DFT results

When Mg7Ca6 in R-3m is calculated with r2SCAN, the convex hull distance ΔE_hull is 28 meV atom⁻¹, the atomisation energy per atom is 1.96 eV per atom, the density of states at the Fermi level is 0.77 per eV per atom, the γ_band is 23.5 mJ/(mol K²) and the density is 1.69 g cm⁻³.
When Cm2SeS in R-3m is calculated with r2SCAN, the convex hull distance ΔE_hull is 0.0 meV atom⁻¹, the atomisation energy per atom is 5.29 eV per atom, the density of states at the Fermi level is 0.39 per eV per atom, the γ_band is 1.11 ×10⁻⁴ k_B/K per atom, the density is 10.57 g cm⁻³ and the total magnetic moment is 0.00 μB per formula unit.
We ran r2SCAN on Nb2RuB2 in P4/mnc and found that its convex hull distance ΔE_hull is 33 meV atom⁻¹, its atomisation energy per atom is 7.00 eV per atom, its density of states at the Fermi level is 0.54 per eV per atom, its γ_band is 6.40 mJ/(mol K²) and its density is 8.64 g cm⁻³.
We ran r2SCAN on InPt4Ba2Sb3 in P-4m2 and found that its convex hull distance ΔE_hull is 15 meV atom⁻¹, its atomisation energy per atom is 4.57 eV per atom, its density of states at the Fermi level is 0.54 per eV per atom, its γ_band is 12.8 mJ/(mol K²), its density is 10.53 g cm⁻³ and its formation enthalpy with spin-orbit coupling is -0.855 eV per atom.
When Ru2V2Y in I4/mmm is calculated with r2SCAN, the convex hull distance ΔE_hull is 74 meV atom⁻¹, the atomisation energy per atom is 5.50 eV per atom, the density of states at the Fermi level is 0.72 per eV per atom, the γ_band is 8.50 mJ/(mol K²) and the density is 7.42 g cm⁻³.
We ran r2SCAN on PuY2CaN4 in P2/m and found that its convex hull distance ΔE_hull is 36 meV atom⁻¹, its atomisation energy per atom is 5.76 eV per atom, its density of states at the Fermi level is 0.004 per eV per atom, its γ_band is 0.08 mJ/(mol K²), its density is 7.26 g cm⁻³ and its formation enthalpy with spin-orbit coupling is -1.685 eV per atom.
We ran r2SCAN on ErRh4B4 (erbium rhodium boride) in P42/nmc and found that its convex hull distance ΔE_hull is 16 meV atom⁻¹, its density of states at the Fermi level is 0.46 per eV per atom, its γ_band is 9.72 mJ/(mol K²) and its density is 9.97 g cm⁻³.
We ran r2SCAN on Ir3MnSr2Ge4 in P-4m2 and found that its convex hull distance ΔE_hull is 95 meV atom⁻¹, its atomisation energy per atom is 4.95 eV per atom, its density of states at the Fermi level is 0.56 per eV per atom, its γ_band is 13.1 mJ/(mol K²), its density is 9.54 g cm⁻³ and its formation enthalpy with spin-orbit coupling is -0.569 eV per atom.